{"compound": "Y2Ga2Si", "space_group": "C2/m", "method": "r2SCAN", "unit-cell volume (Z = 4) [Å³]": 426.4}
{"compound": "NdPrLa2O4Se3", "space_group": "Amm2", "method": "r2SCAN", "unit-cell volume [Å³]": 457.2, "number of formula units Z": 2}
{"compound": "LiCuNb2Se6", "space_group": "R3", "method": "MACE-MPA-0 (machine-learned potential)", "unit-cell volume (hexagonal axes, 30 atoms) [Å³]": 633.1}
{"compound": "InPt6Ge", "space_group": "P4/mmm", "method": "PBEsol", "unit-cell volume [Å³]": 123.4, "number of atoms in the cell": 8}
{"compound": "TeAsCl", "space_group": "Cmc21", "method": "HSE06+D3", "unit-cell volume (12 atoms) [Å³]": 322.7, "volume per atom [Å³]": 26.89}
{"compound": "Rb10Pt9S14", "space_group": "P63/mmc", "method": "r2SCAN", "unit-cell volume (Z = 2) [Å³]": 1805, "volume per atom [Å³]": 27.35}
{"compound": "Mg3IrAg2In3", "space_group": "P-62m", "method": "r2SCAN", "unit-cell volume (Z = 1) [Å³]": 174.2}
{"compound": "AlIn2NAs2", "space_group": "P3m1", "method": "PBEsol", "unit-cell volume [Å³]": 129.8, "number of atoms in the cell": 6}
{"compound": "C7H9Cl4Hg2NO", "space_group": "P-1", "method": "r2SCAN+rVV10", "unit-cell volume (Z = 2) [Å³]": 637.4}
{"compound": "AuTa", "space_group": "Pmmn", "method": "r2SCAN", "unit-cell volume [Å³]": 70.22, "number of atoms in the cell": 4}
{"compound": "Zn2Ge2TeSe", "space_group": "Pm", "method": "vdW-DF3-opt2", "unit-cell volume [Å³]": 128.1, "number of formula units Z": 1}
{"compound": "BaPbZn2F8", "space_group": "I-4", "method": "r2SCAN", "unit-cell volume (24 atoms) [Å³]": 378.0}